With GFN1-xTB (tight binding), we obtain for rhombohedral ZnPb₄Se₅ (R3̄m, #166) a lowest zone-center optical phonon frequency (negative if imaginary) of -29.61 cm-1.

Calculations on tetragonal lutetium nickel borocarbide (LuNi₂B₂C) (I4/mmm, #139) with optB88-vdW yield a formation enthalpy of -0.5 eV atom⁻¹.

Calculations on tetragonal Hf₂Pt₂Sn (P4/mbm, #127) with r²SCAN yield an unscreened Drude plasma energy of 4.48 eV, a minimum unscreened ħω_p over polarizations of 3.35 eV, a lowest-energy plasmon of 16.07 eV, a solar absorptivity of the opaque material of 41 %, a VLT (10 nm film) of 19 % and a width of the hyperbolic region of 0.00 eV.

Calculations on AuAlS2 (P2/c) with PET-MAD-S 1.6 (machine-learned potential) yield a Voigt–Reuss–Hill shear modulus of 40.87 GPa, a Young's modulus E in the Hill approximation of 106.0 GPa, a Voigt-Reuss-Hill Poisson ratio ν_VRH of 0.297, a polycrystalline P-wave velocity of 4.720 km/s, a transverse wave speed c_T in a polycrystalline solid of 2.538 km/s and a Debye characteristic temperature from elastic data of 317.0 K.